First-principles data

We ran spin-polarised G0W0@r2SCAN on FePO₄ [C222₁, orthorhombic] (start: r²SCAN) and found that its energy of the lowest unoccupied d state above the CBM (G0W0 from r2SCAN) is 0.00 eV.